Calculated properties

Ag2HgGeTeSe3 (space group Cm); r2SCAN+rVV10; modulus of rigidity 12.6 GPa; E-modulus 33.9 GPa; negative ratio of transverse to axial strain 0.35; D_calc 6.53 g/cm³; K 36.4 GPa; universal anisotropic index 1.1
NiRh2S4 (space group Fd-3m); r²SCAN; modulus of rigidity 42.7 GPa; E-modulus 113 GPa; negative ratio of transverse to axial strain 0.32; D_calc 5.75 g/cm³; K 106 GPa; universal anisotropic index 0.00